formula, space group, functional, result
YSc7B16, P6/mmm, r2SCAN, unit-cell volume (Z = 1) 247.7 Å³
KRbCa2As2, P4mm, PBEsol, unit cell volume 200.3 Å³; number of formula units Z 1; volume per atom 33.38 Å³
Ga2Al5P7, R3m, GFN1-xTB (tight binding), volume of the conventional unit cell (hexagonal axes) 911.6 Å³; number of formula units Z 3; volume per atom 21.70 Å³
La5Pb3Se, P63/mcm, PBE, volume of the conventional unit cell (18 atoms) 593.3 Å³
ordered InAs0.75P0.25, Cm, HSE06, unit cell volume (16 atoms) 444.2 Å³; volume per atom 27.76 Å³
LaYIn, I4mm, r2SCAN, cell volume 190.3 Å³; number of atoms in the cell 6; volume per atom 31.71 Å³
ordered ZrVS3.5Se0.5, Cm, MACE-MPA-0 (machine-learned potential), cell volume V (24 atoms) 510.3 Å³
SrTaAsO6, P312, r2SCAN, unit cell volume 122.2 Å³; number of formula units Z 1
TaVSe5, I4mm, PBEsol, conventional cell volume (14 atoms) 505.6 Å³
Hf2GeO6, Immm, MACE-MPA-0 (machine-learned potential), conventional cell volume (18 atoms) 186.2 Å³
ordered SrZr0.5Ti0.5O3, I4/m, CHGNet 0.3.0 (machine-learned potential), cell volume V (20 atoms) 266.1 Å³
RaPtCl5, C2/c, r2SCAN+rVV10, unit cell volume (28 atoms) 717.4 Å³
Zr2TiGa2, P4/mbm, r2SCAN+D3(BJ)-ATM, unit cell volume (10 atoms) 187.9 Å³
NaNi3O6, C2/m, r2SCAN+U, volume of the unit cell (Z = 2) 229.6 Å³; volume per atom 11.48 Å³
Cu2SiO3, P212121, HSE06, unit cell volume (24 atoms) 427.0 Å³
B2 MnHg, -, revTPSS, unit cell volume (Z = 1) 34.20 Å³
Cu3Au-type PtCu3, -, LDA, conventional cell volume 47.67 Å³; number of formula units Z 1
Li2ZnSiTe4, I-4, r2SCAN+rVV10, cell volume (Z = 2) 460.6 Å³; volume per atom 28.79 Å³
BaSrCl4, P4/mmm, PET-OMat-S (machine-learned potential), cell volume V 189.1 Å³; number of formula units Z 1
ScNiSi, Pnma, r2SCAN, unit cell volume 176.8 Å³; number of atoms in the cell 12
Pt2Te3, R-3m, r2SCAN+rVV10, "unit-cell volume (hexagonal axes, Z = 6) 720.0 Å³"
Zr2VAl3, P63/mmc, r2SCAN, cell volume V (Z = 2) 214.9 Å³
ordered Ta0.5Nb0.5WAs4, Cm, r2SCAN, unit cell volume (24 atoms) 421.9 Å³
Sr3B2N4, Pm-3m, r2SCAN, conventional cell volume (Z = 3) 445.0 Å³; volume per atom 16.48 Å³
Hf3SSe5, P3m1, rVV10, unit-cell volume (Z = 1) 227.2 Å³; volume per atom 25.25 Å³
Ti4AuAg, P4/mmm, vdW-DF3-opt1, unit-cell volume 100.0 Å³; number of formula units Z 1
PbSnBi2, R3m, LDA, "cell volume (hexagonal axes, 12 atoms) 372.7 Å³"
CrC7O5NHF2, P-1, r2SCAN+rVV10, unit cell volume (34 atoms) 443.7 Å³
NaInSbH, P63mc, PET-MAD-S 1.6 (machine-learned potential), conventional cell volume 197.1 Å³; number of atoms in the cell 8; volume per atom 24.64 Å³
AlB2-type ScB2, -, BLYP, unit cell volume (Z = 1) 30.84 Å³
AgZnAlTe3, P1, PET-OMat-S (machine-learned potential), cell volume 185.4 Å³; number of atoms in the cell 6
Hf3Pt, P63/mmc, PBEsol, cell volume V (Z = 2) 153.1 Å³